Simulation summary

Within PBEsol+DMFT, rock-salt vanadium nitride is found to have a long-time d-shell moment in the paramagnet (maximum over sites) of 0.384 μ_B, a maximum equal-time d-shell moment of 1.776 μ_B and a mass enhancement m*/m of 1.550. ScHfTi2P2 [I4mm] was studied in PBEsol+DMFT, where its long-time d-shell moment in the paramagnet (maximum over sites) equals 0.207 μ_B, its maximum equal-time d-shell moment equals 1.644 μ_B and its mass enhancement m*/m equals 1.167. Within PBEsol+DMFT, NbPt3Se6Te2 [#156] is found to have a long-time d-shell moment in the paramagnet (maximum over sites) of 0.389 μ_B, a maximum equal-time d-shell moment of 1.756 μ_B and a mass enhancement m*/m of 1.216. lithium metavanadate [#148] was studied in PBEsol+DMFT, where its long-time d-shell moment in the paramagnet (maximum over sites) equals 0.020 μ_B and its maximum equal-time d-shell moment equals 1.458 μ_B. Within PBEsol+DMFT, the (010) surface of FeAuSb4 [P21/c] (9.6 Å film) is found to have a long-time d-shell moment in the paramagnet (maximum over sites) of 0.479 μ_B, a maximum equal-time d-shell moment of 1.799 μ_B and a mass enhancement m*/m of 1.357. Within PBEsol+DMFT, Co5Ge [#10] is found to have a long-time d-shell moment in the paramagnet (maximum over sites) of 0.680 μ_B, a maximum equal-time d-shell moment of 1.573 μ_B and a mass enhancement m*/m of 2.146. Within PBEsol+DMFT, TiMnO4 [Cccm] is found to have a long-time d-shell moment in the paramagnet (maximum over sites) of 2.905 μ_B and a maximum equal-time d-shell moment of 3.118 μ_B. Within PBEsol+DMFT, FeCo2Pt5 [#65] is found to have a long-time d-shell moment in the paramagnet (maximum over sites) of 2.742 μ_B and a maximum equal-time d-shell moment of 2.916 μ_B. MgY2Ni2 [Immm] (at 1.5 GPa) was studied in PBEsol+DMFT, where its long-time d-shell moment in the paramagnet (maximum over sites) equals 0.036 μ_B, its maximum equal-time d-shell moment equals 0.990 μ_B and its mass enhancement m*/m equals 1.123. Within PBEsol+DMFT, a (010)-oriented surface of Fe2CoNi3 [#65] (5.2-Å-thick slab) is found to have a long-time d-shell moment in the paramagnet (maximum over sites) of 2.730 μ_B and a maximum equal-time d-shell moment of 2.875 μ_B. Within PBEsol+DMFT, LaYNi2Ge4 [#38] is found to have a long-time d-shell moment in the paramagnet (maximum over sites) of 0.047 μ_B, a maximum equal-time d-shell moment of 0.986 μ_B and a mass enhancement m*/m of 1.099. Zr2NiS4 [#8] was studied in PBEsol+DMFT, where its long-time d-shell moment in the paramagnet (maximum over sites) equals 0.022 μ_B and its maximum equal-time d-shell moment equals 1.007 μ_B. NiSn2 [#225] was studied in PBEsol+DMFT, where its long-time d-shell moment in the paramagnet (maximum over sites) equals 0.038 μ_B, its maximum equal-time d-shell moment equals 0.954 μ_B and its mass enhancement m*/m equals 1.135. Ni substituting for Co (site 4 of 4) in Mo2Ru3Co2 [P3m1] (25% Ni) was studied in PBEsol+DMFT, where its long-time d-shell moment in the paramagnet (maximum over sites) equals 0.918 μ_B and its maximum equal-time d-shell moment equals 1.767 μ_B. Within PBEsol+DMFT, Mg2VO3 [Immm] is found to have a long-time d-shell moment in the paramagnet (maximum over sites) of 2.905 μ_B and a maximum equal-time d-shell moment of 2.982 μ_B. IrCo2Al4 [#166] was studied in PBEsol+DMFT, where its long-time d-shell moment in the paramagnet (maximum over sites) equals 0.184 μ_B, its maximum equal-time d-shell moment equals 1.325 μ_B and its mass enhancement m*/m equals 1.305. titanium ditelluride [#186] was studied in PBEsol+DMFT, where its long-time d-shell moment in the paramagnet (maximum over sites) equals 0.133 μ_B, its maximum equal-time d-shell moment equals 1.536 μ_B and its mass enhancement m*/m equals 1.165. FeCo2Al [#123] (cell parameters taken from FeCo2Sn) was studied in PBEsol+DMFT, where its long-time d-shell moment in the paramagnet (maximum over sites) equals 2.585 μ_B and its maximum equal-time d-shell moment equals 2.783 μ_B. Within PBEsol+DMFT, Zr2PdMn3Al2 [#156] (under biaxial strain of -1.6% in the (10-10) plane) is found to have a long-time d-shell moment in the paramagnet (maximum over sites) of 2.632 μ_B and a maximum equal-time d-shell moment of 3.036 μ_B. LuCuO3 [#221] (cell parameters taken from LaCuO3) was studied in PBEsol+DMFT, where its long-time d-shell moment in the paramagnet (maximum over sites) equals 0.104 μ_B, its maximum equal-time d-shell moment equals 0.947 μ_B and its mass enhancement m*/m equals 1.318. CaPd2Pt2Ag [#44] was studied in PBEsol+DMFT, where its long-time d-shell moment in the paramagnet (maximum over sites) equals 0.035 μ_B, its maximum equal-time d-shell moment equals 0.678 μ_B and its mass enhancement m*/m equals 1.028. Within PBEsol+DMFT, MnNi6 [#12] is found to have a long-time d-shell moment in the paramagnet (maximum over sites) of 3.175 μ_B and a maximum equal-time d-shell moment of 3.422 μ_B. Within PBEsol+DMFT, Co2HfGe2 [#139] is found to have a long-time d-shell moment in the paramagnet (maximum over sites) of 0.184 μ_B, a maximum equal-time d-shell moment of 1.383 μ_B and a mass enhancement m*/m of 1.326. Within PBEsol+DMFT, TiMoSe4 [P-6m2] is found to have a long-time d-shell moment in the paramagnet (maximum over sites) of 0.079 μ_B, a maximum equal-time d-shell moment of 1.770 μ_B and a mass enhancement m*/m of 1.102.